Computed values

1. K4AgF5 (space group Immm): DFT-HSE06 unit cell volume 370.0 Å³, number of formula units Z 2
2. GaInO3 (space group R3): MACE-MPA-0 (machine-learned potential) volume of the unit cell (hexagonal axes) 358.9 Å³, number of atoms in the cell 30, volume per atom 11.96 Å³
3. hexagonal lanthanum oxysulfide: DFT (LDA) unit cell volume (Z = 1) 95.08 Å³
4. Ca2PdNiZn (space group Imm2): HSE12 cell volume V (10 atoms) 206.3 Å³
5. Ru2FeAl (space group Fm-3m): DFT-r2SCAN volume of the conventional unit cell 209.4 Å³, number of formula units Z 4, volume per atom 13.09 Å³
6. Rb4La4Ta7ReO28 (space group Cm): r2SCANh unit cell volume (88 atoms) 1338 Å³
7. InGaSbP (space group P4/nmm): PET-MAD-S 1.6 (machine-learned potential) unit cell volume 179.2 Å³, number of formula units Z 2
8. NaMn4HO4 (space group I-4): DFT-HSE06 unit cell volume 266.4 Å³, number of atoms in the cell 20, volume per atom 13.32 Å³
9. Re6GaAs13 (space group R3m): DFT-r2SCAN cell volume V (hexagonal axes) 1009 Å³, number of formula units Z 3, volume per atom 16.81 Å³
10. Al3PSb2 (space group P3m1): DFT-r2SCAN volume of the conventional unit cell (6 atoms) 157.8 Å³
11. RbLiCrO4 (space group P63): DFT-r2SCAN unit cell volume 229.0 Å³, number of formula units Z 2
12. SrLaInSn (space group F-43m): DFT-HSE06 volume of the unit cell 506.8 Å³, number of atoms in the cell 16, volume per atom 31.67 Å³